First-principles data

Calculations on cubic Ti-V-W-Mn compound TiVWMn in F-43m with MACE-MPA-0 (machine-learned potential) yield a volume of the conventional unit cell of 224.9 Å³ and a number of atoms in the cell of 16.

Calculations on hexagonal TiSiC2 in P6_3mc with PET-OMat-S (machine-learned potential) yield a volume of the conventional unit cell (Z = 2) of 95.42 Å³.